DFT results

[HSE06 hybrid DFT] cubic InAuTi [F-43m, #216]: calculated Eg = 0.71 eV
[Tsu-Esaki tunnelling with the PBEsol/HSE06 barrier and PBEsol band mass] TaC-gated 1.8 nm HfO2 on 0.7 nm SiO2 IL (Ti ×1 in cap plane, N ×2 in O plane): log₁₀ of the leakage current density through the gate stack = -4.06 A/cm²
[HSE06+D3] monoclinic (C2H8N)2(Br2)Br2 [C2/m, #12]: formation enthalpy = -0.33 eV/atom
[DFT (PBEsol)] rhombohedral Tl4Pd3Rb2 [R-3m, #166]: formation enthalpy = -0.07 eV/atom
[HSE06+D3] CsLa2I4Cl [I4/mcm]: calculated Eg = 0.71 eV
[DFT (PBE)] SrLaDyMgS5 [Cmc21]: V/N = 23.7 Å^3/atom
[SCAN] tetragonal VTa2NbC4 [P4/mmm, #123]: electronic DOS in a window of about ±0.2 eV centered on the Fermi energy = 0.439 states/eV per atom
[rev-vdW-DF2] monoclinic Ge2Sb4SeTe7 [Cm, #8], 2D form, layer number N = 1: formation enthalpy = -0.06 eV/atom
[r2SCAN meta-GGA] rhombohedral Ca2NH [R-3m, #166]: formation enthalpy = -0.95 eV/atom
[DFT (PBE)] rock-salt LaSb (remark: doubtful): electronic DOS in a window of about ±0.2 eV centered on the Fermi energy = 0.127 states/eV per atom
[r2SCAN meta-GGA] LuSiB3O8 [Pna21]: calculated Eg = 6.37 eV
[DFT (PBE)] rhombohedral SnAgSe2 [R-3m, #166]: formation enthalpy = -0.29 eV/atom [expt.: SnAgSe2 (cubic, Fm-3m): formation enthalpy -124.9 kJ/mol (298 K, saturated solid solution based on SnAgSe2, extrapolated from 483-583 K, galvanic cell EMF)]
[HSE06+D3] Ag2HgSiSe4 [I-42m]: formation enthalpy = -0.31 eV/atom
[r2SCAN+rVV10] ThP2O7 [C2/c]: mass per unit volume = 3.82 g/cc, decomposition energy ΔEd (compound minus competing phases) = 40 meV/atom, cohesion energy = 6.31 eV/atom [expt.: ThP2O7 (α, cubic, Pa-3): density 4.06 g/cm³ (powder)]
[PET-OMat-S+D3(BJ) (machine-learned potential)] monoclinic Sn3S4Se2 [Cm, #8], 2D form, 2L: cleaving energy = 0.35 J m-2
[r2SCAN meta-GGA] trigonal CrTi2C3 [P-3m1, #164]: mass per unit volume = 5.28 g/cc, decomposition energy ΔEd (compound minus competing phases) = 48 meV/atom, cohesion energy = 6.56 eV/atom, D(EF) = 0.25 per eV per atom